First-principles data

* Ag4Au8In (Pmm2): r2SCAN meta-GGA atomic volume 18.6 Å^3/atom